Within DFT-r2SCAN, tetragonal BaIr2GaGe (space group I4mm, no. 107) is found to have a ρ × λ (worst axis) of 30.9 ×10⁻¹⁶ Ω m².

A (1 0 1) slab of tetragonal holmium nickel borocarbide (space group I4/mmm, no. 139) (outermost layer a half-occupied layer of Ho, subsurface Ni) was studied in DFT-r2SCAN, where its vacuum work function equals 2.64 eV.

rhombohedral Na3(CO3)Cl (space group R-3c, no. 167) was studied in DFT-HSE06, where its computed lowest direct bandgap equals 6.07 eV and its computed SOC-corrected band gap equals 6.07 eV.

orthorhombic Fe2NiIr (space group Pmmm, no. 47) was studied in DFT-r2SCAN, where its density of states at the Fermi energy equals 0.70 per eV per atom.